With r²SCAN, we obtain for La2Ir4Ga3Ge in P-4m2, #115 a free-carrier plasma energy without interband screening of 3.67 eV, a minimum Drude plasma frequency over polarization directions of 2.57 eV, a first (lowest) plasmon energy of 13.67 eV, a LSPR quality factor −ε′/ε″ (λ = 633 nm) of 0.09, a fraction of incident sunlight absorbed by an opaque specimen of 43 % and a fraction of daylight transmitted by a 10-nm-thick film of 24 %.
Calculations on Tl2HfF6 in P-3m1, #164 with r²SCAN yield a principal component of the electric field gradient at the fluorine site of 3.13 ×10²¹ V/m² and an asymmetry parameter of the electric field gradient at F of 0.49.
With DFT-LDA, we obtain for SnTe in Pnma, #62 (at 4 GPa) a lowest ω_opt(Γ) (< 0 if imaginary) of 26.97 1/cm.
With r²SCAN with HSE06 band edges, we obtain for P on Zr's site in HfZrO4 in Cmmm a FWHM at room temperature of the luminescence from hole capture by a centre of charge -1 of 0.79 eV.